| Crystal | Symmetry | Functional | Result |
|---|---|---|---|
| BaYS2 | R-3m | r²SCAN+rVV10 | avg. Bader vol. (Ba) 26.9 Å³; avg. Bader vol. (Y) 15.5 Å³; avg. Bader vol. (S) 30.0 Å³ |
| AcGa | No. 63 | r²SCAN | 6d orbital population per Ac atom (occupied states) 2.1; EF-referenced center of mass of the occupied Ac 6d partial DOS -1.80 eV; 5f orbital population per Ac atom (occupied states) 0.3; EF-referenced center of mass of the occupied Ac 5f partial DOS -1.99 eV; 4s orbital population per Ga atom (occupied states) 1.1; EF-referenced center of mass of the occupied Ga 4s partial DOS -5.97 eV |